First-principles data

At the r2SCAN level, tetragonal Zr2BeSiSb2 (P-4m2) (remark: the magnetic order is undecided) shows a total spin moment of 0.99 μB/formula unit.

According to r2SCAN, Na3BO3 (P21/m) has a total spin moment of 0.00 μB/formula unit.

At the vdW-DF2 level, Sc4HfTaCo6 (I4/mmm) (remark: another spin order may be lower) shows a total spin moment of 3.03 μB/formula unit.

According to PBE, MnFePd6 (Fm-3m) (remark: another spin order may be lower) has a total spin moment of 8.93 μB/formula unit.

At the PBEsol level, MgZn2-type HfAl2 shows a total spin moment of 0.00 μB/formula unit.

According to AM05, Mn2AlB2 MAB phase (Cmmm) (remark: other calculations of this phase find no net moment) has a total spin moment of 0.66 μB/formula unit.

According to HSE06, hexagonal BaAgBi (P63/mmc) has a total spin moment of 0.00 μB/formula unit.

At the PBEsol+SOC level, tetragonal CeSn (I41/amd) shows a total spin moment of 0.47 μB/formula unit.

According to r2SCAN, rhombohedral Y2AgS (R-3m) has a total spin moment of 0.00 μB/formula unit.

At the HSE06 level, trigonal Li2Ti4O9 (P-3c1) shows a total spin moment of 0.00 μB/formula unit.

At the mBEEF level, K2AuCoO4 (Pm) shows a total spin moment of 0.00 μB/formula unit.

At the PBEsol level, tetragonal Pd2InAl (P4/mmm) shows a total spin moment of 0.00 μB/formula unit.

According to LDA, cubic NbCo2Zn (Fm-3m) has a total spin moment of 0.01 μB/formula unit.

At the r2SCAN+U level, monoclinic RaCoF6 (C2/m) shows a total spin moment of 0.00 μB/formula unit.

At the PBE level, Cs2NaAsO4 (P21/m) shows a total spin moment of 0.00 μB/formula unit.

According to PBE+U, tetragonal Sr3RuFeO7 (I4mm) has a total spin moment of 0.00 μB/formula unit.

At the r2SCAN level, Li2PtAs2 (P-3m1) shows a total spin moment of 0.00 μB/formula unit.

At the r2SCAN level, cubic gallium monoarsenide shows a total spin moment of 0.00 μB/formula unit.

At the HSEsol level, orthorhombic Sr3PtO4 (Pmma) shows a total spin moment of 0.00 μB/formula unit.

At the r2SCAN level, monoclinic Ba3Sr6Mg (P21/m) shows a total spin moment of 0.00 μB/formula unit.

At the r2SCAN level, CrCo5 (Cm) (remark: doubtful) shows a total spin moment of 5.52 μB/formula unit.

At the HSE06+D3 level, monoclinic Cs2Mg2AlSbTe3 (Cm) shows a total spin moment of 0.00 μB/formula unit.

At the r2SCAN level, triclinic Ba10Y5Cu15O34 (P-1) shows a total spin moment of 0.00 μB/formula unit.

At the HSE06+D3 level, tetragonal CuMgAuSiTe4 (I-4) shows a total spin moment of 0.00 μB/formula unit.